First-principles data

Sc2CuAl3 (R-3m) by GGA-PBEsol → unit cell volume (hexagonal axes, Z = 3) 302.4 Å³
Co2BC3 (Fmmm) by r²SCAN (remark: doubtful) → unit-cell volume 380.2 Å³, number of formula units Z 8
Nb4Be2C5 (niobium beryllium carbide) (P-3m1) by r²SCAN → unit cell volume (Z = 1) 111.1 Å³
BiScAl2O6 (bismuth scandium aluminum oxide) (I-42m) by DFT-LDA → volume of the conventional unit cell 195.4 Å³, number of atoms in the cell 20
Zr6PtAl2 (P-62m) by r²SCAN → volume of the conventional unit cell (Z = 1) 188.9 Å³
KAgBi2O4 (potassium silver bismuth oxide) (P-1) by r²SCAN → unit cell volume 144.6 Å³, number of formula units Z 1
CaMgGa3 intermetallic (I-4m2) by HSE12 → cell volume V 209.3 Å³, number of atoms in the cell 10
Li2PdO2 (C2) by MACE-MPA-0 (machine-learned potential) → cell volume V 219.6 Å³, number of atoms in the cell 20
CsNiSn2O6 (cesium nickel tin oxide) (C2/m) by r²SCAN → volume of the conventional unit cell (40 atoms) 711.2 Å³
KMnAlH6 (potassium manganese aluminum hydride) (P-6m2) by r²SCAN → unit-cell volume 92.88 Å³, number of formula units Z 1
TbTc2Si2 (I4/mmm) by r²SCAN → cell volume V (10 atoms) 170.9 Å³
IrCu3Al8 (C222) by r²SCAN → volume of the unit cell (Z = 2) 354.1 Å³
InGa5PAs5 (Cm) by GFN1-xTB (tight binding) → unit-cell volume (24 atoms) 573.8 Å³
Co3Pd4Ni3 intermetallic (Cm) by PET-OMat-S (machine-learned potential) → volume of the unit cell 255.6 Å³, number of formula units Z 2
MnFeCl6 (manganese iron chloride) (P31) by r²SCAN+U+rVV10 → unit cell volume (24 atoms) 510.0 Å³, volume per atom 21.25 Å³
MgZrS3 (P1) by GGA-PBEsol (remark: doubtful: it relaxed to a cell whose proportions differ from the given one's by over 8%) → conventional cell volume 212.7 Å³, number of atoms in the cell 10
PbMg2O3 (lead magnesium oxide) (Immm) by r²SCAN → unit cell volume (Z = 2) 149.3 Å³
InAuI2 (indium gold iodide) (C2/m) by r²SCAN → volume of the conventional unit cell (8 atoms) 322.1 Å³
Ga2SiTe (I-42d) by optB86b-vdW → volume of the unit cell 418.9 Å³, number of atoms in the cell 16, volume per atom 26.18 Å³
KCuZrS3 (Cmcm) by GGA-PBE → cell volume 530.7 Å³, number of atoms in the cell 24, volume per atom 22.11 Å³
TiGeSiO6 (P321) by HSE → unit cell volume 243.0 Å³, number of formula units Z 3, volume per atom 9.000 Å³
Ge5SiN8 (Pm) by CHGNet 0.3.0 (machine-learned potential) → unit cell volume (14 atoms) 173.5 Å³
Pt2AgZn intermetallic (P4/mmm) by PET-OMat-S (machine-learned potential) → conventional cell volume 62.33 Å³, number of formula units Z 1
Ta37Se30 (Pm) by r²SCAN+D4 → conventional cell volume 1374 Å³, number of formula units Z 1